First-principles data

BaAg2Sn intermetallic in #166 by DFT (r2SCAN) -> interband imaginary permittivity ε″ at 3 eV 6.9, interband imaginary permittivity ε″ at 5 eV 4.2
BaCu2Sn in R-3m by DFT (r2SCAN) -> interband imaginary permittivity ε″ at 3 eV 7.4, interband imaginary permittivity ε″ at 5 eV 4.3
Sr2Pt4AlSi3 (strontium platinum aluminum silicide) in #115 by DFT (r2SCAN) -> interband imaginary permittivity ε″ at 3 eV 8.4, interband imaginary permittivity ε″ at 5 eV 5.3
Pd8SnTe2 (palladium tin telluride) in #12 by DFT (r2SCAN) -> interband imaginary permittivity ε″ at 3 eV 9.6, interband imaginary permittivity ε″ at 5 eV 5.7
MgCu6Si2 in P4/mmm by DFT (r2SCAN) -> interband imaginary permittivity ε″ at 0.5 eV 27, interband imaginary permittivity ε″ at 0.75 eV 20, interband imaginary permittivity ε″ at 1 eV 41, interband imaginary permittivity ε″ at 1.25 eV 37, interband imaginary permittivity ε″ at 1.5 eV 22, interband imaginary permittivity ε″ at 2 eV 12
Hf4PdZn intermetallic in #65 by DFT (r2SCAN) -> interband imaginary permittivity ε″ at 3 eV 18, interband imaginary permittivity ε″ at 5 eV 8.8
Ti2VW intermetallic in #216 by DFT (r2SCAN) -> interband imaginary permittivity ε″ at 3 eV 17, interband imaginary permittivity ε″ at 5 eV 13
Cu7Cd4As in Pnnm by DFT (r2SCAN) -> interband imaginary permittivity ε″ at 3 eV 11, interband imaginary permittivity ε″ at 5 eV 5.6
Hf2Zr3 intermetallic in #15 by DFT (r2SCAN) -> interband imaginary permittivity ε″ at 0.5 eV 30, interband imaginary permittivity ε″ at 0.75 eV 52, interband imaginary permittivity ε″ at 1 eV 42, interband imaginary permittivity ε″ at 1.25 eV 33, interband imaginary permittivity ε″ at 1.5 eV 34, interband imaginary permittivity ε″ at 2 eV 29
Zr2Mo2C3 (zirconium molybdenum carbide) in #12 by DFT (r2SCAN) -> interband imaginary permittivity ε″ at 3 eV 15, interband imaginary permittivity ε″ at 5 eV 12
Zr2IrGa3 intermetallic in #8 by DFT (r2SCAN) -> interband imaginary permittivity ε″ at 0.5 eV 80, interband imaginary permittivity ε″ at 0.75 eV 47, interband imaginary permittivity ε″ at 1 eV 33, interband imaginary permittivity ε″ at 1.25 eV 28, interband imaginary permittivity ε″ at 1.5 eV 23, interband imaginary permittivity ε″ at 2 eV 20
La8As3SeS4 in R-3m by r2SCAN+rVV10 -> interband imaginary permittivity ε″ at 0.5 eV 15, interband imaginary permittivity ε″ at 0.75 eV 3.8, interband imaginary permittivity ε″ at 1 eV 1.5, interband imaginary permittivity ε″ at 1.25 eV 0.99, interband imaginary permittivity ε″ at 1.5 eV 0.75, interband imaginary permittivity ε″ at 2 eV 1.3
ZrTi3C2 in P-3m1 by DFT (r2SCAN) -> interband imaginary permittivity ε″ at 0.5 eV 62, interband imaginary permittivity ε″ at 0.75 eV 37, interband imaginary permittivity ε″ at 1 eV 26, interband imaginary permittivity ε″ at 1.25 eV 18, interband imaginary permittivity ε″ at 1.5 eV 14, interband imaginary permittivity ε″ at 2 eV 11
YPt2AlSi (yttrium platinum aluminum silicide) in #129 by DFT (r2SCAN) -> interband imaginary permittivity ε″ at 0.5 eV 98, interband imaginary permittivity ε″ at 0.75 eV 44, interband imaginary permittivity ε″ at 1 eV 27, interband imaginary permittivity ε″ at 1.25 eV 16, interband imaginary permittivity ε″ at 1.5 eV 12, interband imaginary permittivity ε″ at 2 eV 9.0
SnAs2Po4 in #166 by r2SCAN+rVV10 -> interband imaginary permittivity ε″ at 3 eV 4.8, interband imaginary permittivity ε″ at 5 eV 2.1
RuAu5Zn6 intermetallic in #65 by DFT (r2SCAN) -> interband imaginary permittivity ε″ at 3 eV 12, interband imaginary permittivity ε″ at 5 eV 6.7
LaPdAgAu intermetallic in #160 by DFT (r2SCAN) -> interband imaginary permittivity ε″ at 0.5 eV 48, interband imaginary permittivity ε″ at 0.75 eV 54, interband imaginary permittivity ε″ at 1 eV 34, interband imaginary permittivity ε″ at 1.25 eV 29, interband imaginary permittivity ε″ at 1.5 eV 17, interband imaginary permittivity ε″ at 2 eV 11
Ru2Rh2Pt intermetallic in #164 by DFT (r2SCAN) -> interband imaginary permittivity ε″ at 3 eV 23, interband imaginary permittivity ε″ at 5 eV 5.3
CaAgBi in P-62m by r2SCAN+rVV10 -> interband imaginary permittivity ε″ at 3 eV 20, interband imaginary permittivity ε″ at 5 eV 5.2
Y2ScPt9 intermetallic in #123 by DFT (r2SCAN) -> interband imaginary permittivity ε″ at 3 eV 20, interband imaginary permittivity ε″ at 5 eV 11
CaY2Ga9 intermetallic in #123 by DFT (r2SCAN) -> interband imaginary permittivity ε″ at 3 eV 11, interband imaginary permittivity ε″ at 5 eV 5.3
Sc2ZrNi4Si4 (scandium zirconium nickel silicide) in #71 by DFT (r2SCAN) -> interband imaginary permittivity ε″ at 0.5 eV 32, interband imaginary permittivity ε″ at 0.75 eV 24, interband imaginary permittivity ε″ at 1 eV 28, interband imaginary permittivity ε″ at 1.25 eV 29, interband imaginary permittivity ε″ at 1.5 eV 24, interband imaginary permittivity ε″ at 2 eV 20
Mg5AgZn2 intermetallic in #140 by DFT (r2SCAN) -> interband imaginary permittivity ε″ at 3 eV 4.3, interband imaginary permittivity ε″ at 5 eV 1.0
ZrScCSe in #164 by DFT (r2SCAN) -> interband imaginary permittivity ε″ at 0.5 eV 38, interband imaginary permittivity ε″ at 0.75 eV 23, interband imaginary permittivity ε″ at 1 eV 7.4, interband imaginary permittivity ε″ at 1.25 eV 7.7, interband imaginary permittivity ε″ at 1.5 eV 7.0, interband imaginary permittivity ε″ at 2 eV 9.4
Mo2CuGa5 intermetallic in #115 by DFT (r2SCAN) -> interband imaginary permittivity ε″ at 0.5 eV 10, interband imaginary permittivity ε″ at 0.75 eV 13, interband imaginary permittivity ε″ at 1 eV 13, interband imaginary permittivity ε″ at 1.25 eV 12, interband imaginary permittivity ε″ at 1.5 eV 12, interband imaginary permittivity ε″ at 2 eV 17
Sc6P2S in #14 by DFT (r2SCAN) -> interband imaginary permittivity ε″ at 3 eV 9.3, interband imaginary permittivity ε″ at 5 eV 7.7
Ca3Mg2Pd4 intermetallic in #12 by DFT (r2SCAN) -> interband imaginary permittivity ε″ at 3 eV 6.6, interband imaginary permittivity ε″ at 5 eV 3.9
ZrCoPdIn in F-43m by DFT (r2SCAN) -> interband imaginary permittivity ε″ at 0.5 eV 11, interband imaginary permittivity ε″ at 0.75 eV 30, interband imaginary permittivity ε″ at 1 eV 34, interband imaginary permittivity ε″ at 1.25 eV 25, interband imaginary permittivity ε″ at 1.5 eV 19, interband imaginary permittivity ε″ at 2 eV 16
BaRhPtBi2 intermetallic in #11 by r2SCAN+rVV10 -> interband imaginary permittivity ε″ at 0.5 eV 42, interband imaginary permittivity ε″ at 0.75 eV 42, interband imaginary permittivity ε″ at 1 eV 37, interband imaginary permittivity ε″ at 1.25 eV 27, interband imaginary permittivity ε″ at 1.5 eV 20, interband imaginary permittivity ε″ at 2 eV 12
Pt7AlSi2 (platinum aluminum silicide) in #139 by DFT (r2SCAN) -> interband imaginary permittivity ε″ at 0.5 eV 53, interband imaginary permittivity ε″ at 0.75 eV 64, interband imaginary permittivity ε″ at 1 eV 32, interband imaginary permittivity ε″ at 1.25 eV 27, interband imaginary permittivity ε″ at 1.5 eV 38, interband imaginary permittivity ε″ at 2 eV 26
Nb3Zn3C (niobium zinc carbide) in #227 by DFT (r2SCAN) -> interband imaginary permittivity ε″ at 0.5 eV 79, interband imaginary permittivity ε″ at 0.75 eV 49, interband imaginary permittivity ε″ at 1 eV 44, interband imaginary permittivity ε″ at 1.25 eV 27, interband imaginary permittivity ε″ at 1.5 eV 26, interband imaginary permittivity ε″ at 2 eV 23
ZrZn2Al5 intermetallic in #139 by DFT (r2SCAN) -> interband imaginary permittivity ε″ at 3 eV 24, interband imaginary permittivity ε″ at 5 eV 5.9